Computed values

LuIr3Be2 in P6/mmm
functional: DFT (r2SCAN)
total spin moment: 0.00 μB/formula unit

PbMnF5 in C2/c
functional: DFT (r2SCAN)
total magnetic moment: 0.00 μB per formula unit

CsAlSi3As4 in P2
functional: DFT (r2SCAN)
total magnetic moment per formula unit: 0.00 μB

Cr5Nb2O18W2 in P4_2nm, no. 102
functional: r2SCAN+U
total spin moment per formula unit: 0.00 μB

CsCl-type MnRh
functional: SCAN
remark: other calculations of this phase find no net moment
net magnetic moment: 4.13 μB per formula unit

CoPd in Fd-3m, no. 227
functional: DFT (PBEsol)
remark: another spin order may be lower
total magnetization: 2.16 μB per formula unit

GaNbO6Ru in P312, no. 149
functional: DFT (r2SCAN)
magnetic moment: 0.00 μB per formula unit

FeMg6Ge2 in P-62m
functional: AM05
remark: another spin order may be lower
magnetic moment: 1.57 μB per formula unit

CoPt in P4/nmm, no. 129
functional: HLE17
net moment: 2.19 μB/formula unit

Zr8C2O in C2/m
functional: DFT (r2SCAN)
net moment: 0.00 μB/formula unit

Ge3La3Sr2 in P6_3/mcm, no. 193
functional: DFT (r2SCAN)
magnetic moment: 0.00 μB/formula unit

Li2EuGeS4 in I-42m
functional: DFT (r2SCAN)
remark: the magnetic order is undecided
net magnetic moment: 0.00 μB per formula unit